{"compound": "LaAlO3", "space_group": "No. 167", "system": "interstitial Pt diffusion, rhombohedral, neutral", "method": "HSE06", "3D migration barrier [eV]": 1.15}
{"compound": "Hg4Te2SeS", "space_group": "No. 121", "method": "r2SCAN + SOC", "remark": "The undoped crystal's own electrons and holes change the coefficient by 10 μV/K or more up to 10¹⁹ per cm³ at 300 K, up to 10²⁰ at 600 K and up to 10²⁰ at 900 K, and the second set's often at heavier doping and lower temperature too. Those values, of which some even have their sign reversed, hang on the gap, and on giving electrons and holes the same relaxation time. r2SCAN usually makes a gap too narrow. HSE06 gives these bands no gap", "intrinsic electrical conductivity in the a direction divided by the relaxation time at 300 K [×10¹⁸ per Ω m s]": 0.66, "intrinsic electrical conductivity in the a direction divided by the relaxation time at 600 K [×10¹⁸ per Ω m s]": 2.1, "intrinsic electrical conductivity in the a direction divided by the relaxation time at 900 K [×10¹⁸ per Ω m s]": 3.8, "intrinsic electrical conductivity in the c direction divided by the relaxation time at 300 K [×10¹⁸ per Ω m s]": 0.66, "intrinsic electrical conductivity in the c direction divided by the relaxation time at 600 K [×10¹⁸ per Ω m s]": 1.9, "intrinsic electrical conductivity in the c direction divided by the relaxation time at 900 K [×10¹⁸ per Ω m s]": 3.6}